tetragonal TaNi7P2 in I4/mmm, no. 139; r²SCAN; L*: 80; colour parameter a*: 4; b*: 4; CIELAB chroma C*: 6
cubic Zr4Ru7As6 in Im-3m, no. 229; r²SCAN; formation energy per atom: -0.78 eV per atom
trigonal Li3GdP2 in P-3m1, no. 164, temp. 300 K; r²SCAN; frequency at which the normalised accumulated lattice thermal conductivity reaches 50%: 56 cm⁻¹; frequency at which the normalised accumulated lattice thermal conductivity reaches 90%: 219 cm⁻¹
P6/mmm ZrB2(0001) on P63mc AlN(0001)B, fit 2; r²SCAN+rVV10 with HSE06 band edges (remark: this method failed a lab check: a barrier's change between two metals on one substrate); electron injection barrier: 1.08 eV; hole injection barrier: 4.57 eV
rhombohedral Ca4Pt2AgAu in R-3m, no. 166; r²SCAN; V/N: 22.3 Å^3/atom
brownmillerite Sr2Fe2O5 in Ima2, no. 46; r²SCAN+U+rVV10, with HSE06's ε∞; static relative permittivity: 17.1
hexagonal FeNi6Sn in P-6m2, no. 187; r²SCAN; modulus of the Fe atomic spin moment with SO coupling: 3.29 μ_B; modulus of the Ni atomic spin moment with SO coupling: 0.55 μ_B; total spin magnetic moment with spin-orbit coupling: 6.14 μB per formula unit
tetragonal SrPbTi2O6 in P4/mmm, no. 123; r²SCAN; formation energy per atom: -2.98 eV per atom
orthorhombic TaO2 in Pbca, no. 61; r²SCAN; phonon band centre: 362 cm⁻¹; θ_D (from mean phonon frequency): 694 K; widest phononic band gap: 18 cm⁻¹; energy of zero-point lattice vibrations: 67.2 meV atom⁻¹; specific isochoric heat capacity c_v at T = 298 K: 0.267 J/(g K)
orthorhombic Bi2TiO5 in Pnma, no. 62; r²SCAN; calculated direct band gap with SOC: 2.91 eV
tetragonal TaNiGa2 in P4/mmm, no. 123; PET-OMat-S (machine-learned potential); formation energy per atom: -0.24 eV per atom
rhombohedral Ir3PtAg in R3m, no. 160, at a pressure of 2.5 GPa; r²SCAN; V/N: 14.9 Å^3/atom